First-principles data

SbB3O6 (C2, #5) / the RPA on formation and cohesion (on r2SCAN's orbitals) / formation energy by the RPA -2.31 eV per atom / cohesive energy by the RPA 5.74 eV per atom
IrTiO4 (Cmmm, #65) / the RPA on formation and cohesion (on r2SCAN's orbitals) (remark: from hcp Ti) / formation energy by the RPA -1.93 eV per atom
AlCuLa (P-62m, #189) / the RPA on formation and cohesion (on r2SCAN's orbitals) / formation energy by the RPA -0.38 eV per atom